First-principles data

Ni4CuLi3O8 (space group C2/m) / PBE+U / conventional cell volume (32 atoms): 285.1 Å³
Ge3Ga3Sb3SeS2 (space group P31m) / vdW-DF3-opt2 / conventional cell volume: 312.8 Å³ / number of atoms in the cell: 12